{"formula": "CaF2-type cobalt disilicide", "case": "wavelength: 633, thickness: 10", "xc": "PBEsol", "redness a* less yellowness b*": 13.4}